Fe2Sn3Pb [Fmm2, #42] | DFT-r2SCAN (remark: another spin order may be lower) | net moment 4.61 μB/formula unit
Li3Zn4VO8 [C2/m, #12] | DFT-r2SCAN | net moment 0.02 μB/formula unit
YTl2O [P4/nmm] | r²SCAN+rVV10 | net moment 0.00 μB/formula unit
Ho3RuPt2 [P4/mmm, #123] | DFT-r2SCAN (remark: 4f moments left out) | net moment 0.00 μB/formula unit
BaSr5O6 [C2/m, #12] | DFT-r2SCAN | net moment 0.00 μB/formula unit
ZrTi3H4 [Cmmm, #65] | DFT-r2SCAN (remark: the magnetic order is undecided) | net moment 0.04 μB/formula unit
Mg3NiCl8 [R-3m, #166] | r²SCAN+U+rVV10 | net moment 0.00 μB/formula unit
HgSc5Cr5F30 [I-4, #82] | r²SCAN+U (remark: the magnetic order is undecided) | net moment 3.00 μB/formula unit
HgZn(CN)2I [Cm, #8] | r²SCAN+rVV10 | net moment 0.00 μB/formula unit
HfZr2Pd3 [P4mm] | DFT-r2SCAN | net moment 0.00 μB/formula unit
PbI2 [P31c, #159] | DFT-PBE | net moment 0.00 μB/formula unit
Hf3Cu2Ge3 [Cmcm, #63] | r²SCAN+rVV10 | net moment 0.00 μB/formula unit
SrLa3Al8 [R3m, #160] | DFT-r2SCAN | net moment 0.00 μB/formula unit
SrLa2Ga2O7 [I4/mmm, #139] | r²SCANh | net moment 0.00 μB/formula unit
La6AgIn3Te2Se12 [P3, #143] | r²SCANh | net moment 0.00 μB/formula unit
K3InV2O8 [P-3m1, #164] | DFT-r2SCAN | net moment 0.00 μB/formula unit